Compound & Symmetry & Method & Result \\
\hline
K3Ta3O6(BO3)2 & P-62m, #189 & r²SCAN & frequency of the most intense Raman mode 52 1/cm; % of total integrated Raman intensity in the dominant peak 39; scattering efficiency of the strongest Raman line 180 ×10⁻⁹ per cm per sr; total Raman scattering efficiency 480 ×10⁻⁹ per cm per sr; mean optical dielectric constant 3.87 \\
SrGaAsO & P6_3mc, #186 & r²SCAN & frequency of the most intense Raman mode 230 1/cm; % of total integrated Raman intensity in the dominant peak 42; scattering efficiency of the strongest Raman line 550 ×10⁻⁹ per cm per sr; total Raman scattering efficiency 1300 ×10⁻⁹ per cm per sr; mean optical dielectric constant 7.01 \\
ordered Cd0.2Zn0.8Te0.8Se0.2 & Imm2, #44 & r²SCAN+rVV10 and r²SCAN & frequency of the most intense Raman mode 58 1/cm; % of total integrated Raman intensity in the dominant peak 20; scattering efficiency of the strongest Raman line 95 ×10⁻⁹ per cm per sr; total Raman scattering efficiency 470 ×10⁻⁹ per cm per sr; mean optical dielectric constant 7.56 \\
In2Te3 & Cc, #9 & r²SCAN+rVV10 and r²SCAN & frequency of the most intense Raman mode 105 1/cm; % of total integrated Raman intensity in the dominant peak 60; scattering efficiency of the strongest Raman line 25000 ×10⁻⁹ per cm per sr; total Raman scattering efficiency 41000 ×10⁻⁹ per cm per sr; mean optical dielectric constant 8.87 \\
Lu2O2S & P-3m1, #164 & r²SCAN & frequency of the most intense Raman mode 104 1/cm; % of total integrated Raman intensity in the dominant peak 36; scattering efficiency of the strongest Raman line 100 ×10⁻⁹ per cm per sr; total Raman scattering efficiency 290 ×10⁻⁹ per cm per sr; mean optical dielectric constant 4.90 \\
AlB2-type HfB2 & - & r²SCAN & frequency of the most intense Raman mode 813 1/cm \\
Al3AsSe3 & Cm, #8 & r²SCAN+rVV10 and r²SCAN & frequency of the most intense Raman mode 168 1/cm; % of total integrated Raman intensity in the dominant peak 39; scattering efficiency of the strongest Raman line 1000 ×10⁻⁹ per cm per sr; total Raman scattering efficiency 2700 ×10⁻⁹ per cm per sr; mean optical dielectric constant 6.07 \\
MgZnSnF6 & P312, #149 & r²SCAN & frequency of the most intense Raman mode 442 1/cm; % of total integrated Raman intensity in the dominant peak 66; scattering efficiency of the strongest Raman line 21 ×10⁻⁹ per cm per sr; total Raman scattering efficiency 33 ×10⁻⁹ per cm per sr; mean optical dielectric constant 2.66 \\
C10H24BrN2NaO5 & C2, #5 & r²SCAN+rVV10 and r²SCAN & frequency of the most intense Raman mode 3041 1/cm; % of total integrated Raman intensity in the dominant peak 19; scattering efficiency of the strongest Raman line 99 ×10⁻⁹ per cm per sr; total Raman scattering efficiency 510 ×10⁻⁹ per cm per sr; mean optical dielectric constant 2.51 \\
Mg2AlSbO6 & R3 & r²SCAN & frequency of the most intense Raman mode 741 1/cm; % of total integrated Raman intensity in the dominant peak 66; scattering efficiency of the strongest Raman line 170 ×10⁻⁹ per cm per sr; total Raman scattering efficiency 260 ×10⁻⁹ per cm per sr; mean optical dielectric constant 3.38 \\